Calculated properties

When NbMoCo<sub>6</sub> (space group P4/mmm) is calculated with PBEsol (remark: another spin order may be lower), the net moment is 3.39 μB/formula unit.